DFT results

* layered perovskite Ti₂Ca₃O₇, Ca 2p3/2 core level: HSE06 hybrid DFT electron binding energy with the valence band edge Ev taken as zero 342.56 eV
* monoclinic wolframite scandium niobate, O 1s core level: HSE06 hybrid DFT electron binding energy with the valence band edge Ev taken as zero 526.19 eV
* tetragonal GaBiTeCl₄ (space group I4̄, tetragonal), Cl 2p3/2 core level: HSE06 hybrid DFT electron binding energy with the valence band edge Ev taken as zero 196.94 eV
* Pb3SnTe4 (space group P4/mmm), Pb 4f7/2 core level: HSE06 hybrid DFT electron binding energy with the valence band edge Ev taken as zero 136.21 eV